Computed values

| crystal | space group | case | method | result |
|---|---|---|---|---|
| Eu(TeO3)Br | Pnma | 151Eu nuclear gamma resonance (NGR) spectrum | DFT-r2SCAN | Eu Mössbauer isomer shift with respect to EuF3 1.1 mm/s |
| Eu3InO | Pm-3m | 151Eu Mössbauer spectrum | r²SCAN+rVV10 | Eu Mössbauer isomer shift with respect to EuF3 -7.2 mm/s; quadrupolar coupling constant at the Eu nucleus -21.68 mm/s; europium electric field gradient (V_zz) -17.2 ×10²¹ V/m²; europium electric field gradient (EFG) asymmetry parameter 0.00 |
| C12H12Eu2O16 | P-1 | 151Eu Mössbauer spectrum | r²SCAN+rVV10 | Eu Mössbauer isomer shift with respect to EuF3 1.2 mm/s |
| BaEuAg2Se2F2 | P4mm | 151Eu nuclear gamma resonance (NGR) spectrum | DFT-r2SCAN | Eu Mössbauer isomer shift with respect to EuF3 -13.9 mm/s; quadrupolar coupling constant at the Eu nucleus 10.25 mm/s; europium electric field gradient (V_zz) 8.15 ×10²¹ V/m²; europium electric field gradient (EFG) asymmetry parameter 0.00 |
| Cs2EuF5 | C2/m | 151Eu Mössbauer spectrum | DFT-r2SCAN | Eu Mössbauer isomer shift with respect to EuF3 2.2 mm/s |
| BaEuCu2Sb2 | P-3m1 | 151Eu Mössbauer spectrum | r²SCAN+rVV10 | Eu Mössbauer isomer shift with respect to EuF3 -10.3 mm/s; quadrupolar coupling constant at the Eu nucleus -0.68 mm/s; europium electric field gradient (V_zz) -0.54 ×10²¹ V/m²; europium electric field gradient (EFG) asymmetry parameter 0.00 |